{"compound": "CuTiO3", "space_group": "P-1", "method": "HSEsol", "formation energy [eV per atom]": -2.25}
{"compound": "orthorhombic Y2Co2IrB6", "space_group": "Cmmm, No. 65", "method": "r2SCAN", "elastic constant (C44) [GPa]": 150, "elastic constant (C55) [GPa]": 161, "elastic constant (C66) [GPa]": 148}
{"compound": "tetragonal Ru2Ge3", "system": "electrons", "method": "HSE06 + spin-orbit coupling", "highest power factor over relaxation time (300 K) [×10¹⁰ W/(m K² s)]": 20, "highest power factor over relaxation time (600 K) [×10¹⁰ W/(m K² s)]": 41, "highest power factor over relaxation time (900 K) [×10¹⁰ W/(m K² s)]": 57}
{"compound": "monoclinic Na2Cr2AsS6", "space_group": "C2/m, No. 12", "method": "r2SCAN", "electron density of states mass [m_e]": 2.0, "effective density of conduction states at 300 K [per cm³]": 7.2e+19, "distance to the next conduction band of its spin [eV]": 1.09, "distance to the conduction bottom of the other spin [eV]": 1.46, "hole mass [m_e]": 1.2, "hole density of states mass [m_e]": 3.4}
{"compound": "tetragonal LaZn2InAl(112) surface", "space_group": "I-4m2, No. 119", "system": "top layer Zn, then LaInAl", "method": "r2SCAN", "tensile surface stress averaged over directions [N/m]": 0.9}
{"compound": "Cr(100) with a NdSb(100) overlayer", "method": "r2SCAN+rVV10", "work of separation [J/m²]": 1.71, "shortest distance across [Å]": 2.66, "contact potential [eV]": 0.18}
{"compound": "tetragonal PdAu6Zn", "space_group": "I4/mmm, No. 139", "method": "r2SCAN", "calculated band gap [eV]": 0.00}
{"compound": "CaMn2Ge2", "space_group": "I4/mmm", "system": "neutral Ca vacancy, Ca-rich", "method": "r2SCAN", "unrelaxed formation energy [eV]": 3.29, "change of net moment [μB]": 0.0}
{"compound": "rhombohedral CsLaSeS", "space_group": "R3m, No. 160", "method": "r2SCAN+rVV10", "electron mass (in the ab plane) [m_e]": 0.57, "electron mass (along c) [m_e]": 0.62}
{"compound": "Cu3PSe4(010) with a MgTe(10-10) overlayer", "method": "r2SCAN+rVV10", "work of separation [J/m²]": 0.423, "shortest distance across [Å]": 2.60, "interface dipole [eV]": 0.479}
{"compound": "monoclinic Mg2VBr6", "space_group": "C2/m, No. 12", "method": "r2SCAN+U+rVV10", "field gradient Vzz (Mg) [×10²¹ V/m²]": 0.107, "field gradient's asymmetry (Mg)": 0.05, "quadrupole coupling size (Mg) [MHz]": 0.514, "highest NQR line (Mg) [MHz]": 0.154, "field gradient Vzz (V) [×10²¹ V/m²]": -0.185, "field gradient's asymmetry (V)": 0.48}
{"compound": "SrLaMgNbO6", "space_group": "I-4", "system": "holes", "method": "r2SCAN + spin-orbit coupling", "highest power factor over relaxation time (300 K) [×10¹⁰ W/(m K² s)]": 22, "highest power factor over relaxation time (600 K) [×10¹⁰ W/(m K² s)]": 34, "highest power factor over relaxation time (900 K) [×10¹⁰ W/(m K² s)]": 37}
{"compound": "tetragonal Li4ZnTi8V4N17", "space_group": "I4/m, No. 87", "method": "r2SCAN", "volume [Å³ per atom]": 9.0}
{"compound": "SnNTe", "space_group": "P21/c", "method": "HSE06", "calculated band gap [eV]": 0.92}
{"compound": "Li2Ga2SeSTe2", "space_group": "P1", "method": "LDA", "volume [Å³ per atom]": 24.3}
{"compound": "rhombohedral Ca4MgAl2", "space_group": "R-3m, No. 166", "method": "r2SCAN", "field gradient Vzz (Mg) [×10²¹ V/m²]": -0.10, "field gradient's asymmetry (Mg)": 0.00, "quadrupole coupling size (Mg) [MHz]": 0.470, "highest NQR line (Mg) [MHz]": 0.141, "field gradient Vzz (Al) [×10²¹ V/m²]": -0.29, "field gradient's asymmetry (Al)": 0.00}